When Cu2V2O7 (Fdd2) is measured, the density is 3.969 g/cm³ (α, single crystal, measured density). At the DFT-r2SCAN level, Cu2V2O7 (Fdd2) shows a hull distance of 8 meV atom⁻¹, a crystal binding energy relative to isolated atoms of 5.25 eV atom⁻¹ and a volumetric mass density of 4.03 g cm⁻³. At the r2SCAN+rVV10 level, MgRb<sub>2</sub>SnTe<sub>4</sub> (I-42m) shows a hull distance of 0.0 meV atom⁻¹, a crystal binding energy relative to isolated atoms of 3.05 eV atom⁻¹, a volumetric mass density of 4.79 g cm⁻³ and a formation energy E<sub>f</sub> calculated with spin–orbit coupling (SOC) of -0.921 eV atom⁻¹. At the r2SCAN+U level, GeMoO<sub>4</sub> (I4<sub>1</sub>md) shows a hull distance of 32 meV atom⁻¹ and a volumetric mass density of 6.16 g cm⁻³. According to DFT-r2SCAN, BeCs<sub>2</sub>H<sub>4</sub> (Pnma) has a hull distance of 0.0 meV atom⁻¹, a crystal binding energy relative to isolated atoms of 2.45 eV atom⁻¹ and a volumetric mass density of 3.42 g cm⁻³. At the DFT-r2SCAN level, MgO<sub>4</sub>PRb (Pnma) shows a hull distance of 13 meV atom⁻¹, a crystal binding energy relative to isolated atoms of 5.16 eV atom⁻¹ and a volumetric mass density of 2.95 g cm⁻³. According to r2SCAN+rVV10, BrCl<sub>5</sub>K<sub>2</sub>Tc (I4mm) has a hull distance of 5 meV atom⁻¹, a crystal binding energy relative to isolated atoms of 3.47 eV atom⁻¹ and a volumetric mass density of 3.03 g cm⁻³. According to r2SCAN+rVV10, AsCsTe<sub>2</sub> (P2<sub>1</sub>/c) has a hull distance of 32 meV atom⁻¹, a crystal binding energy relative to isolated atoms of 2.77 eV atom⁻¹, a volumetric mass density of 5.03 g cm⁻³ and a formation energy E<sub>f</sub> calculated with spin–orbit coupling (SOC) of -0.557 eV atom⁻¹. At the r2SCAN+rVV10 level, BeRb<sub>2</sub>Te<sub>2</sub> (Ibam) shows a hull distance of 0.0 meV atom⁻¹, a crystal binding energy relative to isolated atoms of 3.08 eV atom⁻¹, a volumetric mass density of 4.08 g cm⁻³ and a formation energy E<sub>f</sub> calculated with spin–orbit coupling (SOC) of -0.959 eV atom⁻¹. According to r2SCAN+rVV10, Sr2CdP2 (Cmc21) has a hull distance of 0.0 meV atom⁻¹, a crystal binding energy relative to isolated atoms of 3.56 eV atom⁻¹ and a volumetric mass density of 4.35 g cm⁻³. According to r2SCAN+rVV10, Ac<sub>2</sub>LaTe<sub>6</sub>Tl<sub>3</sub> (C2/m) has a hull distance of 19 meV atom⁻¹, a crystal binding energy relative to isolated atoms of 4.16 eV atom⁻¹, a volumetric mass density of 7.01 g cm⁻³ and a formation energy E<sub>f</sub> calculated with spin–orbit coupling (SOC) of -1.285 eV atom⁻¹. At the DFT-r2SCAN level, H<sub>6</sub>IrNaTl<sub>2</sub> (P-3m1) shows a hull distance of 52 meV atom⁻¹, a crystal binding energy relative to isolated atoms of 2.77 eV atom⁻¹, a volumetric mass density of 7.15 g cm⁻³ and a formation energy E<sub>f</sub> calculated with spin–orbit coupling (SOC) of -0.106 eV atom⁻¹. At the r2SCAN+U level, MnO<sub>4</sub>SnZn (P4<sub>1</sub>22) shows a hull distance of 98 meV atom⁻¹, a volumetric mass density of 6.00 g cm⁻³ and a formation energy E<sub>f</sub> calculated with spin–orbit coupling (SOC) of -1.805 eV atom⁻¹.